Compound	Space group	Method	Result
SrIrRhSe6	P312, no. 149	DFT-r2SCAN	unit-cell volume 213.9 Å³; number of formula units Z 1; volume per atom 23.77 Å³
CsK2HSe2O8	Cm, no. 8	MACE-MPA-0 (machine-learned potential)	unit cell volume 516.6 Å³; number of atoms in the cell 28; volume per atom 18.45 Å³
BaAl2H2	P-3m1, no. 164	DFT-PBEsol	cell volume V 88.01 Å³; number of atoms in the cell 5
Zr4Se3S5	Cm, no. 8	rVV10	unit cell volume 589.9 Å³; number of atoms in the cell 24; volume per atom 24.58 Å³
InAlS3	R32, no. 155	DFT-PBEsol	cell volume (hexagonal axes, 30 atoms) 583.5 Å³; volume per atom 19.45 Å³
Ni6InSi	P4/mmm, no. 123	DFT-r2SCAN	unit cell volume (8 atoms) 92.16 Å³
Nd2PtO4	I4/mmm	DFT-r2SCAN	unit cell volume (Z = 2) 200.5 Å³; volume per atom 14.32 Å³
BaAu2PbO4	C2/m, no. 12	DFT-PBE	unit-cell volume (16 atoms) 323.6 Å³; volume per atom 20.22 Å³